First-principles data

1. Bi2O2Te (I4/mmm), Pb substituting for Bi, 1 in 10: r2SCAN+rVV10 (remark: doubtful: it includes the strain energy of another functional's geometry) substitution energy E_sub -0.09 eV
2. MnMg₂CaSe₄ (Fmmm), arsenic on the selenium site (AsSe) (next to 1 Ca, 4 Mg and 1 Mn), 1/16 substitution: SCAN+rVV10 (remark: doubtful: it includes the strain energy of another functional's geometry) substitution energy E_sub 2.19 eV